DFT results

- NbVGa2 (P4/mmm): r2SCAN absorption cross section per unit volume of a small sphere in water from 400 to 700 nm 16 μm²/μm³, absorption cross section per unit volume of a small sphere in water from 700 to 1350 nm 4.2 μm²/μm³
- PaRuZn2 (P21/m): r2SCAN absorption cross section per unit volume of a small sphere in water from 400 to 700 nm 12 μm²/μm³, absorption cross section per unit volume of a small sphere in water from 700 to 1350 nm 3.3 μm²/μm³
- MnRuAl2 (P4/mmm): r2SCAN absorption cross section per unit volume of a small sphere in water from 400 to 700 nm 13 μm²/μm³, absorption cross section per unit volume of a small sphere in water from 700 to 1350 nm 4.1 μm²/μm³
- Ca2Ir4ZnSi3 (P-4m2): r2SCAN absorption cross section per unit volume of a small sphere in water from 400 to 700 nm 17 μm²/μm³, absorption cross section per unit volume of a small sphere in water from 700 to 1350 nm 5.1 μm²/μm³
- ScWC2 (R-3m): r2SCAN absorption cross section per unit volume of a small sphere in water from 400 to 700 nm 14 μm²/μm³, absorption cross section per unit volume of a small sphere in water from 700 to 1350 nm 8.4 μm²/μm³
- HfFeSb (F-43m): r2SCAN absorption cross section per unit volume of a small sphere in water from 400 to 700 nm 7.1 μm²/μm³, absorption cross section per unit volume of a small sphere in water from 700 to 1350 nm 4.0 μm²/μm³
- MoPt (Amm2): r2SCAN absorption cross section per unit volume of a small sphere in water from 400 to 700 nm 7.1 μm²/μm³, absorption cross section per unit volume of a small sphere in water from 700 to 1350 nm 2.8 μm²/μm³
- Y2RuIr (P4/mmm): r2SCAN absorption cross section per unit volume of a small sphere in water from 400 to 700 nm 22 μm²/μm³, absorption cross section per unit volume of a small sphere in water from 700 to 1350 nm 6.3 μm²/μm³
- ScNbRh2 (P4/mmm): r2SCAN absorption cross section per unit volume of a small sphere in water from 400 to 700 nm 14 μm²/μm³, absorption cross section per unit volume of a small sphere in water from 700 to 1350 nm 4.7 μm²/μm³
- AmPt (Cmcm): r2SCAN absorption cross section per unit volume of a small sphere in water from 400 to 700 nm 14 μm²/μm³, absorption cross section per unit volume of a small sphere in water from 700 to 1350 nm 6.3 μm²/μm³
- Ta2CuP (P21/m): r2SCAN absorption cross section per unit volume of a small sphere in water from 400 to 700 nm 12 μm²/μm³, absorption cross section per unit volume of a small sphere in water from 700 to 1350 nm 4.7 μm²/μm³
- La3Sc7Pt4 (C2/m): r2SCAN absorption cross section per unit volume of a small sphere in water from 400 to 700 nm 23 μm²/μm³, absorption cross section per unit volume of a small sphere in water from 700 to 1350 nm 5.8 μm²/μm³
- MgFeRhPt (F-43m): r2SCAN absorption cross section per unit volume of a small sphere in water from 400 to 700 nm 12 μm²/μm³, absorption cross section per unit volume of a small sphere in water from 700 to 1350 nm 5.0 μm²/μm³
- CaLa3Pt2 (Pmc21): r2SCAN absorption cross section per unit volume of a small sphere in water from 400 to 700 nm 26 μm²/μm³, absorption cross section per unit volume of a small sphere in water from 700 to 1350 nm 6.3 μm²/μm³
- CaYAg2 (P4/mmm): r2SCAN absorption cross section per unit volume of a small sphere in water from 400 to 700 nm 40 μm²/μm³, absorption cross section per unit volume of a small sphere in water from 700 to 1350 nm 6.2 μm²/μm³
- YMgPd4Zn2 (R-3m): r2SCAN absorption cross section per unit volume of a small sphere in water from 400 to 700 nm 28 μm²/μm³, absorption cross section per unit volume of a small sphere in water from 700 to 1350 nm 4.0 μm²/μm³
- Sc2ZrAu6 (C2/m): r2SCAN absorption cross section per unit volume of a small sphere in water from 400 to 700 nm 16 μm²/μm³, absorption cross section per unit volume of a small sphere in water from 700 to 1350 nm 6.2 μm²/μm³
- Ti5Mo (P-1): r2SCAN absorption cross section per unit volume of a small sphere in water from 400 to 700 nm 12 μm²/μm³, absorption cross section per unit volume of a small sphere in water from 700 to 1350 nm 4.1 μm²/μm³
- Y3Pd2In4 (P-6): r2SCAN absorption cross section per unit volume of a small sphere in water from 400 to 700 nm 14 μm²/μm³, absorption cross section per unit volume of a small sphere in water from 700 to 1350 nm 4.8 μm²/μm³
- NdAgAs2 (P4/nmm): r2SCAN absorption cross section per unit volume of a small sphere in water from 400 to 700 nm 17 μm²/μm³, absorption cross section per unit volume of a small sphere in water from 700 to 1350 nm 7.6 μm²/μm³
- La2Cu3Al (P63/mmc): r2SCAN absorption cross section per unit volume of a small sphere in water from 400 to 700 nm 16 μm²/μm³, absorption cross section per unit volume of a small sphere in water from 700 to 1350 nm 3.5 μm²/μm³
- Ti2Rh9Pd (P4/mmm): r2SCAN absorption cross section per unit volume of a small sphere in water from 400 to 700 nm 7.9 μm²/μm³, absorption cross section per unit volume of a small sphere in water from 700 to 1350 nm 2.5 μm²/μm³
- CaRu2GaP (I4mm): r2SCAN absorption cross section per unit volume of a small sphere in water from 400 to 700 nm 16 μm²/μm³, absorption cross section per unit volume of a small sphere in water from 700 to 1350 nm 5.8 μm²/μm³
- BaEu2PtO5 (P-4b2): r2SCAN absorption cross section per unit volume of a small sphere in water from 400 to 700 nm 2.7 μm²/μm³, absorption cross section per unit volume of a small sphere in water from 700 to 1350 nm 5.4 μm²/μm³